DFT results

[MEAM (force field)] CrMn3 intermetallic (Pm-3m): shear modulus (VRH average) = 40.53 GPa, polycrystalline Young's modulus (Hill) = 111.3 GPa, C11 = 180.2 GPa, C12 = 130.2 GPa, C44 = 56.01 GPa, νH = 0.374
[PBEsol+DMFT] Y2Fe3Al intermetallic (R-3m), neutral vacancy on the yttrium sublattice, simulation box of 24 atoms: largest persistent d-electron local moment in the paramagnet = 1.887 μB, largest instantaneous d-shell magnetic moment = 2.407 μB
[DFT (r2SCAN)] Al3N13O3Si9 (P6_3/m), temperature: 300, grain: 20: c-axis lattice thermal conductivity at room temperature from the Boltzmann transport equation with r2SCAN = 137.85 W/(m·K)
[DFT-LDA] Au4PdSn3 intermetallic (Pmm2) (remark: doubtful: it relaxed to a cell whose proportions differ from the given one's by over 8%): average DOS within approximately ±0.2 eV of the Fermi level = 0.408 states/eV per atom